| Compound | Space group | Theory | Remark | Result |
|---|---|---|---|---|
| InNbHf | I4mm | PET-OMAD-S (machine-learned potential) | - | volume of the unit cell 120.1 Å³; number of atoms in the cell 6 |
| GaAl3Pt4Ge4 | P-43m | DFT (PBEsol) | - | unit cell volume 208.4 Å³; number of formula units Z 1 |
| wurtzite indium nitride | - | CHGNet 0.3.0 (machine-learned potential) | - | cell volume 64.35 Å³; number of formula units Z 2 |
| Al3Ni2Co | P4/mmm | DFT (PBEsol) | - | unit cell volume 69.84 Å³; number of atoms in the cell 6; volume per atom 11.64 Å³ |
| GdCu4In | F-43m | r2SCAN meta-GGA | - | volume of the unit cell (Z = 4) 374.7 Å³ |
| Sr6Te2SeI6 | C2/m | r²SCAN+D3(BJ) | - | conventional cell volume 1231 Å³; number of formula units Z 2 |
| InLa2O2 | I4/mmm | HSE06 hybrid DFT | - | cell volume V (10 atoms) 247.4 Å³ |
| GaInSSe | P-6m2 | PBE+D3(BJ) | - | unit cell volume 202.0 Å³; number of atoms in the cell 8 |
| Ag3SF2 | Immm | r2SCAN meta-GGA | - | cell volume 191.2 Å³; number of formula units Z 2; volume per atom 15.93 Å³ |
| Mn13Ge2 | C2/m | r2SCAN meta-GGA | - | unit cell volume (30 atoms) 426.9 Å³; volume per atom 14.23 Å³ |
| In4SnGeSi2O14 | Cm | DFT (PBEsol) | - | volume of the unit cell 565.9 Å³; number of formula units Z 2 |
| tungsten triselenide | C2/m | DFT (PBE) | - | unit cell volume 383.4 Å³; number of formula units Z 4 |
| Au5Fe2Si | Pbam | r2SCAN meta-GGA | not the ground state | unit cell volume (16 atoms) 257.7 Å³ |
| Al2Ni | P2_1/m | EAM (force field) | - | volume of the conventional unit cell (6 atoms) 80.06 Å³ |
| CdHg2Se3 | Imm2 | r²SCAN+rVV10 | - | volume of the unit cell (Z = 2) 345.6 Å³ |
| Ag2HgGeS4 | Pc | HSE06 hybrid DFT | - | unit cell volume 374.9 Å³; number of atoms in the cell 16; volume per atom 23.43 Å³ |
| alpha-AlLiSi2O6 | - | DFT (PBEsol) | - | unit cell volume 392.0 Å³; number of atoms in the cell 40 |
| CoZn | P6/mmm | DFT (PBE) | - | conventional cell volume (Z = 3) 87.02 Å³; volume per atom 14.50 Å³ |
| ordered Si0.5Ge0.5 | Imm2 | DFT (PBE) | - | cell volume 186.5 Å³; number of atoms in the cell 8 |
| ZnLaGe | P6_3/mmc | r2SCAN meta-GGA | - | cell volume V 277.2 Å³; number of atoms in the cell 12 |
| Ga2Cr5Ti | P-4m2 | r2SCAN meta-GGA | - | unit cell volume (8 atoms) 115.3 Å³ |
| AlInNa2Te4 | I-4 | HSEsol | - | volume of the unit cell 562.9 Å³; number of formula units Z 2 |
| halite (sodium chloride) | - | DFT (PBE) | - | volume of the unit cell 183.7 Å³; number of formula units Z 4; volume per atom 22.96 Å³ |
| C5H5Br5 | P2_1/c | r²SCAN+D3(BJ) | - | unit cell volume 979.7 Å³; number of formula units Z 4 |